According to HSE06 with spin–orbit coupling, holes in Sr5Bi2O2 [P4/mmm] has a thermoelectric power at 300 K and a carrier density of 1e+18 cm⁻³ of 289 μV/K, a thermoelectric power at 300 K and a carrier density of 1e+19 cm⁻³ of 125 μV/K and a thermoelectric power at 300 K and a carrier density of 1e+20 cm⁻³ of 60 μV/K.
At the HSE06 with spin–orbit coupling level, p-type transport in GaCaN [#129] shows a thermoelectric power at 300 K and a carrier density of 1e+18 cm⁻³ of -3 μV/K, a thermoelectric power at 300 K and a carrier density of 1e+19 cm⁻³ of -3 μV/K, a thermoelectric power at 300 K and a carrier density of 1e+20 cm⁻³ of -4 μV/K and a thermoelectric power at 300 K and a carrier density of 1e+21 cm⁻³ of -4 μV/K.
According to r²SCAN with spin–orbit coupling, p-type transport in AuYTe$_2$ [#38] (remark: The undoped crystal's own electrons and holes change the coefficient by 10 μV/K or more up to 10²¹ per cm³ at 300 K, up to 10²¹ at 600 K and up to 10²¹ at 900 K, and the second set's often at heavier doping and lower temperature too. Those values, of which some even have their sign reversed, hang on the overlap, and on giving electrons and holes the same relaxation time. r2SCAN can close a real gap. HSE06 gives these bands no gap) has a thermoelectric power at 300 K and a carrier density of 1e+18 cm⁻³ of -1 μV/K, a thermoelectric power at 300 K and a carrier density of 1e+19 cm⁻³ of -1 μV/K, a thermoelectric power at 300 K and a carrier density of 1e+20 cm⁻³ of -1 μV/K and a thermoelectric power at 300 K and a carrier density of 1e+21 cm⁻³ of -2 μV/K.
At the HSE06 with spin–orbit coupling level, electrons in Sr5(AsO4)3F [P63/m] shows a thermoelectric power at 300 K and a carrier density of 1e+18 cm⁻³ of -390 μV/K, a thermoelectric power at 300 K and a carrier density of 1e+19 cm⁻³ of -201 μV/K and a thermoelectric power at 300 K and a carrier density of 1e+20 cm⁻³ of -61 μV/K.
According to HSE06 with spin–orbit coupling, electrons in L12 LuAl3 [Pm-3m] has a thermoelectric power at 300 K and a carrier density of 1e+18 cm⁻³ of 1 μV/K, a thermoelectric power at 300 K and a carrier density of 1e+19 cm⁻³ of 1 μV/K, a thermoelectric power at 300 K and a carrier density of 1e+20 cm⁻³ of 1 μV/K and a thermoelectric power at 300 K and a carrier density of 1e+21 cm⁻³ of 1 μV/K.
At the r²SCAN with spin–orbit coupling level, conduction-band electrons in 2H-tungsten diselenide (remark: The undoped crystal's own electrons and holes change the coefficient by 10 μV/K or more up to 10¹⁸ per cm³ at 900 K, and the second set's often at heavier doping and lower temperature too. Those values hang on the gap, and on giving electrons and holes the same relaxation time. r2SCAN usually makes a gap too narrow. HSE06 gives these bands a gap of 1.40 eV) shows a thermoelectric power at 300 K and a carrier density of 1e+18 cm⁻³ of -563 μV/K, a thermoelectric power at 300 K and a carrier density of 1e+19 cm⁻³ of -366 μV/K, a thermoelectric power at 300 K and a carrier density of 1e+20 cm⁻³ of -180 μV/K and a thermoelectric power at 300 K and a carrier density of 1e+21 cm⁻³ of -59 μV/K.
According to r²SCAN with spin–orbit coupling, conduction-band electrons in Sn$_3$As$_4$ [#215] (remark: The undoped crystal's own electrons and holes change the coefficient by 10 μV/K or more up to 10¹⁸ per cm³ at 900 K, and the second set's often at heavier doping and lower temperature too. Those values hang on the gap, and on giving electrons and holes the same relaxation time. r2SCAN usually makes a gap too narrow. HSE06 gives these bands a gap of 1.09 eV) has a thermoelectric power at 300 K and a carrier density of 1e+18 cm⁻³ of -412 μV/K, a thermoelectric power at 300 K and a carrier density of 1e+19 cm⁻³ of -234 μV/K, a thermoelectric power at 300 K and a carrier density of 1e+20 cm⁻³ of -92 μV/K and a thermoelectric power at 300 K and a carrier density of 1e+21 cm⁻³ of -36 μV/K.
At the r²SCAN with spin–orbit coupling level, p-type transport in Sr$_3$GeO [#62] (remark: The undoped crystal's own electrons and holes change the coefficient by 10 μV/K or more up to 10¹⁸ per cm³ at 600 K and up to 10¹⁹ at 900 K, and the second set's often at heavier doping and lower temperature too. Those values hang on the gap, and on giving electrons and holes the same relaxation time. r2SCAN usually makes a gap too narrow. HSE06 gives these bands a gap of 0.70 eV) shows a thermoelectric power at 300 K and a carrier density of 1e+18 cm⁻³ of 389 μV/K, a thermoelectric power at 300 K and a carrier density of 1e+19 cm⁻³ of 209 μV/K and a thermoelectric power at 300 K and a carrier density of 1e+20 cm⁻³ of 91 μV/K.